{"compound": "Pm-3n Cr3Si(110) on Immm Rb2PtS2(011)", "method": "r2SCAN+rVV10", "remark": "this method failed a lab check: work of separation", "work of interfacial separation [J/m2]": 1.48}
{"compound": "K(110) on HfSi(210) (FeB structure)", "method": "r2SCAN+rVV10", "work of separation (WoS) [J/m2]": 0.88, "equilibrium contact angle [deg]": 0, "interfacial spacing d [Å]": 2.60}
{"compound": "CrB(010)/KErS2(10-14)", "method": "r2SCAN+rVV10", "remark": "this method failed a lab check: work of separation", "work of interfacial separation [J/m2]": 1.56}
{"compound": "interface between Pt(001) and YF3(010)", "method": "r2SCAN+rVV10", "remark": "this method failed a lab check: a work of adhesion's change between two substrates", "work of separation (WoS) [J/m2]": 0.450, "work of adhesion Wad (at most 2γ_metal) [J/m2]": 0.449, "equilibrium contact angle [deg]": 145}
{"compound": "Fdd2 Ag2O3(010) on F-43m AlP(100)", "method": "r2SCAN+rVV10", "work of interfacial separation [J/m2]": 7.49, "shortest distance across the interface [Å]": 1.55, "interfacial dipole energy [eV]": -0.47}
{"compound": "Mg2Ge(111)/Fe2O3(0001)", "method": "r2SCAN+rVV10", "work of interfacial separation [J/m2]": 2.34, "shortest distance across the interface [Å]": 1.95, "interfacial dipole energy [eV]": -0.43}
{"compound": "Pm-3m TmIn3(100) on Fm-3m SrTe(100)", "method": "r2SCAN+rVV10", "remark": "this method failed a lab check: work of separation", "work of interfacial separation [J/m2]": 1.11}
{"compound": "ZnTe(110)/Lu2O3(110)", "method": "r2SCAN+rVV10", "work of interfacial separation [J/m2]": 0.570, "shortest distance across the interface [Å]": 1.96, "interfacial dipole energy [eV]": 1.57}
{"compound": "MoP(10-11)/Os(10-11)", "method": "r2SCAN+rVV10", "work of interfacial separation [J/m2]": 5.10, "shortest distance across the interface [Å]": 2.38, "work function of MoP minus that of Os [eV]": -1.17}
{"compound": "AgMg(110) on Hf-ended HfB2(0001) (aluminium diboride structure)", "method": "r2SCAN+rVV10", "work of separation (WoS) [J/m2]": 3.04, "work of adhesion Wad (at most 2γ_metal) [J/m2]": 2.18, "equilibrium contact angle [deg]": 0, "interfacial spacing d [Å]": 2.56}
{"compound": "ZrN(100)/CdTe(100)", "method": "r2SCAN+rVV10", "remark": "this method failed a lab check: work of separation", "work of interfacial separation [J/m2]": 1.04}
{"compound": "I41/amd ZrSiO4(100) on P63/mmc MnTe(10-10)", "method": "r2SCAN+rVV10", "work of interfacial separation [J/m2]": 0.38, "shortest distance across the interface [Å]": 2.07, "interfacial dipole energy [eV]": -0.62}
{"compound": "SrHfO3(101)/Sr2TiO4(001)", "method": "r2SCAN+rVV10", "work of interfacial separation [J/m2]": 2.96, "shortest distance across the interface [Å]": 2.11, "interfacial dipole energy [eV]": 2.24}
{"compound": "P63/mmc InGaO3(11-20) on P4/nmm SrHCl(001)", "method": "r2SCAN+rVV10", "work of interfacial separation [J/m2]": 0.72, "shortest distance across the interface [Å]": 2.52, "interfacial dipole energy [eV]": -0.16}
{"compound": "SiC(100) [F-43m]/Sr3GeO(010)", "method": "r2SCAN+rVV10", "work of interfacial separation [J/m2]": 2.33, "shortest distance across the interface [Å]": 1.60, "interfacial dipole energy [eV]": 3.40}
{"compound": "RbSmO2(10-14)/As2Te3(001), lattice match 2", "method": "r2SCAN+rVV10", "work of interfacial separation [J/m2]": 0.536, "shortest distance across the interface [Å]": 1.77, "interfacial dipole energy [eV]": -1.74}
{"compound": "Mg(0001)/Ti(0001), lattice match 4", "method": "r2SCAN+rVV10", "work of interfacial separation [J/m2]": 2.53, "shortest distance across the interface [Å]": 2.79, "work function of Mg minus that of Ti [eV]": -0.862}
{"compound": "LiGa(110)/ThP(100)", "method": "r2SCAN+rVV10", "work of interfacial separation [J/m2]": 1.34, "shortest distance across the interface [Å]": 2.47, "work function of LiGa minus that of ThP [eV]": 0.694}
{"compound": "Ti2Se(100)/Cu(111), lattice match 4", "method": "r2SCAN+rVV10", "work of interfacial separation [J/m2]": 2.63, "shortest distance across the interface [Å]": 2.30, "work function of Ti2Se minus that of Cu [eV]": -1.05}
{"compound": "Ni3Se2(10-11)/CaBr2(100)", "method": "r2SCAN+rVV10", "remark": "this method failed a lab check: work of separation", "work of interfacial separation [J/m2]": 0.42}
{"compound": "SrMnO3(111)/PtF4(100), lattice match 2", "method": "r2SCAN+rVV10", "work of interfacial separation [J/m2]": 2.21, "shortest distance across the interface [Å]": 1.95, "interfacial dipole energy [eV]": -5.39}
{"compound": "Mg(10-10)/IrSi(010), lattice match 2", "method": "r2SCAN+rVV10", "work of interfacial separation [J/m2]": 3.00, "shortest distance across the interface [Å]": 2.54, "work function of Mg minus that of IrSi [eV]": -1.33}
{"compound": "Ba2BiSbO6(10-14)/HfPdSn(110)", "method": "r2SCAN+rVV10", "work of interfacial separation [J/m2]": 2.75, "shortest distance across the interface [Å]": 1.92, "interfacial dipole energy [eV]": -0.94}
{"compound": "VRh3(100)/TiSi(001)", "method": "r2SCAN+rVV10", "work of interfacial separation [J/m2]": 4.46, "shortest distance across the interface [Å]": 2.37, "work function of VRh3 minus that of TiSi [eV]": 1.03}
{"compound": "Cu(110)/Gd2Ti2O7(110), lattice match 2", "method": "r2SCAN+rVV10", "remark": "this method failed a lab check: work of separation", "work of interfacial separation [J/m2]": 1.03}
{"compound": "InSb(110)/PtO2(110)", "method": "r2SCAN+rVV10", "work of interfacial separation [J/m2]": 1.99, "shortest distance across the interface [Å]": 2.12, "interfacial dipole energy [eV]": -2.70}
{"compound": "NiF2(100)/CaF2(110)", "method": "r2SCAN+rVV10", "work of interfacial separation [J/m2]": 0.73, "shortest distance across the interface [Å]": 1.87, "interfacial dipole energy [eV]": 1.55}
{"compound": "Yb(100)/WC(10-11)", "method": "r2SCAN+rVV10", "work of interfacial separation [J/m2]": 3.10, "shortest distance across the interface [Å]": 2.50, "work function of Yb minus that of WC [eV]": -1.49}
{"compound": "interface between In(101) and B-terminated ZrB2(0001)", "method": "r2SCAN+rVV10", "work of separation (WoS) [J/m2]": 2.53, "work of adhesion Wad (at most 2γ_metal) [J/m2]": 1.03, "equilibrium contact angle [deg]": 0, "interfacial spacing d [Å]": 2.22}
{"compound": "I-42d CuGaTe2(110) on F-43m ZnTe(110)", "method": "r2SCAN+rVV10", "work of separation (WoS) [J/m2]": 0.90, "minimum film–substrate interatomic distance [Å]": 2.55, "dipole at the interface [eV]": 0.04}
{"compound": "BaNb4O6(001)/MgAg(100)", "method": "r2SCAN+rVV10", "work of interfacial separation [J/m2]": 1.25, "shortest distance across the interface [Å]": 2.10, "work function of BaNb4O6 minus that of MgAg [eV]": -0.46}
{"compound": "YSb(100)/CuAl2(211)", "method": "r2SCAN+rVV10", "work of interfacial separation [J/m2]": 1.25, "shortest distance across the interface [Å]": 2.59, "work function of YSb minus that of CuAl2 [eV]": -0.184}